Simulation summary

monoclinic Na<sub>5</sub>GaSn<sub>2</sub> in P2<sub>1</sub>/m by r2SCAN => n(Sn 5p) per atom summed over filled states 3.6, VBM-referenced center of mass of the occupied Sn 5p partial DOS -1.29 eV
monoclinic C<sub>14</sub>H<sub>10</sub>CdN<sub>2</sub>O<sub>5</sub> in P2/c by r2SCAN+rVV10 => n(N 2p) per atom summed over filled states 3.2, VBM-referenced center of mass of the occupied N 2p partial DOS -4.19 eV, n(H 1s) per atom summed over filled states 0.6, VBM-referenced center of mass of the occupied H 1s partial DOS -6.04 eV, n(Cd 4d) per atom summed over filled states 10, VBM-referenced center of mass of the occupied Cd 4d partial DOS -6.95 eV
monoclinic Tl(HF)<sub>2</sub>(AsF<sub>6</sub>)F<sub>2</sub> in P2<sub>1</sub>/c by r2SCAN+rVV10 => n(As 4p) per atom summed over filled states 0.9, VBM-referenced center of mass of the occupied As 4p partial DOS -4.85 eV, n(H 1s) per atom summed over filled states 0.3, VBM-referenced center of mass of the occupied H 1s partial DOS -6.01 eV, n(F 2p) per atom summed over filled states 5.5, VBM-referenced center of mass of the occupied F 2p partial DOS -2.01 eV
tetragonal Mg<sub>3</sub>CuAg<sub>4</sub> in I4/mmm by r2SCAN => n(Cu 3d) per atom summed over filled states 9.8, mean energy of the filled copper 3d states measured from the Fermi level -2.51 eV, n(Ag 4d) per atom summed over filled states 9.9, mean energy of the filled silver 4d states measured from the Fermi level -5.34 eV
hexagonal YbPt<sub>2</sub>B in P6<sub>2</sub>22 by r2SCAN => n(Yb 5d) per atom summed over filled states 1.9, mean energy of the filled ytterbium 5d states measured from the Fermi level -3.62 eV, n(Yb 4f) per atom summed over filled states 13.5, mean energy of the filled ytterbium 4f states measured from the Fermi level -0.89 eV, n(Pt 5d) per atom summed over filled states 8.9, mean energy of the filled platinum 5d states measured from the Fermi level -3.72 eV
monoclinic AgSe<sub>4</sub> in P2<sub>1</sub>/c by r2SCAN+rVV10 => n(Ag 4d) per atom summed over filled states 9.7, mean energy of the filled silver 4d states measured from the Fermi level -4.33 eV, n(Se 4p) per atom summed over filled states 4.2, mean energy of the filled selenium 4p states measured from the Fermi level -3.35 eV
NaZnSbSe3 in P21/m by r2SCAN+rVV10 => n(Zn 3d) per atom summed over filled states 10, VBM-referenced center of mass of the occupied Zn 3d partial DOS -6.47 eV, n(Sb 5s) per atom summed over filled states 1.9, VBM-referenced center of mass of the occupied Sb 5s partial DOS -8.06 eV, n(Sb 5p) per atom summed over filled states 2.4, n(Se 4p) per atom summed over filled states 4.8
monoclinic MoAs<sub>2</sub>O<sub>7</sub> in P2<sub>1</sub>/c by r2SCAN+U+rVV10 => n(Mo 4d) per atom summed over filled states 3.4, VBM-referenced center of mass of the occupied Mo 4d partial DOS -4.29 eV, n(As 4s) per atom summed over filled states 1.0, VBM-referenced center of mass of the occupied As 4s partial DOS -7.57 eV, n(As 4p) per atom summed over filled states 1.4, VBM-referenced center of mass of the occupied As 4p partial DOS -4.73 eV
monoclinic C<sub>5</sub>H<sub>8</sub>N<sub>4</sub>O in P2<sub>1</sub>/c by r2SCAN+rVV10 => n(N 2p) per atom summed over filled states 3.8, VBM-referenced center of mass of the occupied N 2p partial DOS -5.01 eV
cubic Cs<sub>2</sub>NaNbF<sub>6</sub> in Fm-3m by r2SCAN => n(Cs 5p) per atom summed over filled states 5.9, VBM-referenced center of mass of the occupied Cs 5p partial DOS -9.53 eV, n(Nb 4d) per atom summed over filled states 3.0, VBM-referenced center of mass of the occupied Nb 4d partial DOS -3.16 eV, n(F 2p) per atom summed over filled states 5.7, VBM-referenced center of mass of the occupied F 2p partial DOS -6.40 eV
trigonal BiPdSnO<sub>6</sub> in P-31c by r2SCAN => n(Sn 5s) per atom summed over filled states 0.6, mean energy of the filled tin 5s states measured from the Fermi level -6.64 eV, n(Sn 5p) per atom summed over filled states 0.9, mean energy of the filled tin 5p states measured from the Fermi level -4.46 eV, n(O 2p) per atom summed over filled states 4.9, mean energy of the filled oxygen 2p states measured from the Fermi level -3.20 eV
tetragonal YMg<sub>2</sub>SnN in P4/mmm by r2SCAN => n(N 2p) per atom summed over filled states 4.7, mean energy of the filled nitrogen 2p states measured from the Fermi level -4.01 eV
C22H24O4S2 in P-1 by r2SCAN+rVV10 => n(C 2p) per atom summed over filled states 2.8, VBM-referenced center of mass of the occupied C 2p partial DOS -5.45 eV, n(H 1s) per atom summed over filled states 0.7, VBM-referenced center of mass of the occupied H 1s partial DOS -5.92 eV, n(O 2p) per atom summed over filled states 4.4, VBM-referenced center of mass of the occupied O 2p partial DOS -4.47 eV
Li4Sr3Si2N6 in C2/m by r2SCAN => n(Si 3p) per atom summed over filled states 1.1, VBM-referenced center of mass of the occupied Si 3p partial DOS -3.90 eV, n(N 2p) per atom summed over filled states 4.7, VBM-referenced center of mass of the occupied N 2p partial DOS -2.22 eV
Na2Mn(SO4)2·4H2O in P21/c by r2SCAN+U => n(O 2p) per atom summed over filled states 5.0, VBM-referenced center of mass of the occupied O 2p partial DOS -4.21 eV
trigonal NpAm<sub>2</sub>O<sub>6</sub> in P-3m1 by r2SCAN+U => n(Np 6d) per atom summed over filled states 1.4, mean energy of the filled neptunium 6d states measured from the Fermi level -4.48 eV, n(Np 5f) per atom summed over filled states 3.7, mean energy of the filled neptunium 5f states measured from the Fermi level -1.29 eV, n(Am 6d) per atom summed over filled states 1.2, mean energy of the filled americium 6d states measured from the Fermi level -4.29 eV
orthorhombic ZnGeO<sub>3</sub> in Amm2 by r2SCAN => n(O 2p) per atom summed over filled states 5.1, VBM-referenced center of mass of the occupied O 2p partial DOS -3.44 eV
tetragonal BaBe<sub>2</sub>AsP in I4mm by r2SCAN => n(Ba 5p) per atom summed over filled states 6.0, VBM-referenced center of mass of the occupied Ba 5p partial DOS -13.86 eV, n(As 4s) per atom summed over filled states 1.4, VBM-referenced center of mass of the occupied As 4s partial DOS -10.51 eV, n(As 4p) per atom summed over filled states 4.1, VBM-referenced center of mass of the occupied As 4p partial DOS -2.68 eV
tetragonal Ba<sub>2</sub>Pt<sub>3</sub>CuZn<sub>4</sub> in P-4m2 by r2SCAN => n(Zn 3d) per atom summed over filled states 10, mean energy of the filled zinc 3d states measured from the Fermi level -7.31 eV
Fr2CoSe2 in Ibam by r2SCAN+rVV10 => n(Co 3d) per atom summed over filled states 7.5, VBM-referenced center of mass of the occupied Co 3d partial DOS -2.18 eV, n(Se 4p) per atom summed over filled states 5.2, VBM-referenced center of mass of the occupied Se 4p partial DOS -1.99 eV
Ba3S4Br2 in C2/c by r2SCAN+rVV10 => n(Ba 5p) per atom summed over filled states 6.0, VBM-referenced center of mass of the occupied Ba 5p partial DOS -12.32 eV, n(S 3p) per atom summed over filled states 4.8, VBM-referenced center of mass of the occupied S 3p partial DOS -2.36 eV, n(Br 4p) per atom summed over filled states 5.8, VBM-referenced center of mass of the occupied Br 4p partial DOS -2.66 eV
Ba3AuBi3 in Imm2 by r2SCAN+rVV10 => n(Ba 5p) per atom summed over filled states 6.0, mean energy of the filled barium 5p states measured from the Fermi level -14.30 eV, n(Au 5d) per atom summed over filled states 9.8, mean energy of the filled gold 5d states measured from the Fermi level -4.75 eV, n(Bi 6s) per atom summed over filled states 1.9, mean energy of the filled bismuth 6s states measured from the Fermi level -10.81 eV
monoclinic PdIn<sub>8</sub>Sn<sub>2</sub> in C2/m by r2SCAN => n(Sn 5s) per atom summed over filled states 1.4, mean energy of the filled tin 5s states measured from the Fermi level -6.92 eV, n(Sn 5p) per atom summed over filled states 2.5, mean energy of the filled tin 5p states measured from the Fermi level -3.05 eV
tetragonal Y<sub>2</sub>FeIr<sub>4</sub>P<sub>3</sub> in P-4m2 by r2SCAN => n(Y 4d) per atom summed over filled states 2.2, mean energy of the filled yttrium 4d states measured from the Fermi level -3.18 eV, n(Fe 3d) per atom summed over filled states 6.6, mean energy of the filled iron 3d states measured from the Fermi level -3.03 eV, n(Ir 5d) per atom summed over filled states 7.9, mean energy of the filled iridium 5d states measured from the Fermi level -3.80 eV